DFT results

r2SCAN+rVV10 run on Pm-3m NbRh3(110) on Pm-3m Ca3PN(110) (remark: this method failed a lab check: work of separation) finished: ideal work of separation (W_sep) = 2.30 J/m^2
r2SCAN+rVV10 run on AlSb(111)B/BaAl2O4(0001) interface finished: ideal work of separation (W_sep) = 1.70 J/m^2, shortest film–substrate distance = 1.84 Å, interface dipole = 1.30 eV